1. cubic Mn2MoAl [Fm-3m, No. 225]: r²SCAN unit-cell volume (16 atoms) 232.0 Å³
2. orthorhombic Ba3Zn3N4 [Pmmn, No. 59]: r²SCAN unit-cell volume (80 atoms) 1602 Å³
3. FeBeB2 [Amm2]: PBEsol unit-cell volume (Z = 2) 57.52 Å³, volume per atom 7.190 Å³
4. rhombohedral bismuth ferrite: r²SCAN unit-cell volume (hexagonal axes, 30 atoms) 373.6 Å³
5. CsBa4LaSi6 [Pmmn]: r2SCAN+rVV10 unit-cell volume 743.8 Å³, number of formula units Z 2
6. Re2S2TeSe [Imm2]: rev-vdW-DF2 unit-cell volume 490.3 Å³, number of formula units Z 4
7. orthorhombic TaNbMo2Se8 [Pmm2, No. 25]: rev-vdW-DF2 unit-cell volume 255.0 Å³, number of formula units Z 1
8. orthorhombic yttrium chromite: MACE-MPA-0+D3(BJ) (machine-learned potential) (remark: not the ground state) unit-cell volume (Z = 4) 225.4 Å³
9. hexagonal sodium peroxide [P-62m, No. 189]: HSE06 unit-cell volume 147.6 Å³, number of formula units Z 3, volume per atom 12.30 Å³
10. tetragonal Cu4Ge [I4/m, No. 87]: r²SCAN unit-cell volume (10 atoms) 121.6 Å³, volume per atom 12.16 Å³
11. triclinic Sr24W7SbO48 [P-1, No. 2]: r2SCANh unit-cell volume 1142 Å³, number of atoms in the cell 80, volume per atom 14.27 Å³
12. ZnSnP2 [Fdd2]: r²SCAN unit-cell volume (Z = 8) 722.1 Å³
13. hexagonal Hf3NbN4 [P-6m2, No. 187]: PBEsol unit-cell volume (Z = 1) 89.25 Å³, volume per atom 11.16 Å³
14. cubic Lu13Pd6 [Im-3, No. 204]: r²SCAN unit-cell volume 944.7 Å³, number of formula units Z 2
15. tetragonal ZnGe4S5 [I4/mmm, No. 139]: PET-OMat-S (machine-learned potential) unit-cell volume 399.1 Å³, number of atoms in the cell 20
16. Cd2STe [P3m1]: r²SCAN unit-cell volume 120.8 Å³, number of formula units Z 1
17. NaLiFe2O4 [Imma]: PBE+U unit-cell volume 325.1 Å³, number of formula units Z 4
18. cubic CaNiH3 [Pm-3m, No. 221]: PBEsol unit-cell volume (Z = 1) 42.11 Å³
19. tetragonal FeIr4 [I4/mmm, No. 139]: r²SCAN unit-cell volume (10 atoms) 138.1 Å³
20. BaSnZr2O6 [Amm2]: BLYP unit-cell volume 313.6 Å³, number of atoms in the cell 20
21. monoclinic Hg2Sn2AsSb3 [Cm, No. 8]: PBEsol unit-cell volume 1054 Å³, number of formula units Z 4
22. monoclinic Bi3Te2Se2 [C2/m, No. 12]: r2SCAN+rVV10 unit-cell volume 461.2 Å³, number of atoms in the cell 14
23. monoclinic CoAsO4 [C2/m, No. 12]: HSE06+D3(BJ) unit-cell volume 120.9 Å³, number of formula units Z 2
24. cubic La3Ag3Bi4 [I-43d, No. 220]: PBE unit-cell volume 1144 Å³, number of formula units Z 4